Simulation summary

Formula  Space group  Functional  Remark  Result
GeGa$_2$Sb$_2$Se$_7$  P3m1  r2SCAN+rVV10  -  cell volume V (Z = 1) 287.6 Å³
HfZr$_3$Se$_8$  Cmmm  SevenNet-0 (machine-learned potential)  doubtful: it relaxed to a cell whose proportions differ from the given one's by over 8%  unit cell volume 569.0 Å³; number of atoms in the cell 24; volume per atom 23.71 Å³
In$_3$Ga$_3$AsP$_5$  Pm  DFT-PBEsol  -  unit cell volume (24 atoms) 582.4 Å³; volume per atom 24.27 Å³
Zr$_6$PdSb$_2$  P-62m  DFT-r2SCAN  -  volume of the unit cell (9 atoms) 197.8 Å³; volume per atom 21.98 Å³
Zr$_2$CuAsP  P3m1  PET-OMAD-S (machine-learned potential)  -  volume of the conventional unit cell 167.7 Å³; number of atoms in the cell 10
alpha-magnesium hydride  -  DFT-PBEsol  -  volume of the conventional unit cell (Z = 2) 60.02 Å³
chalcopyrite copper gallium disulfide  I-42d  DFT-HSE06  -  cell volume (Z = 4) 302.3 Å³
Co2Ni  Pnma  DFT-r2SCAN  -  cell volume V (12 atoms) 128.2 Å³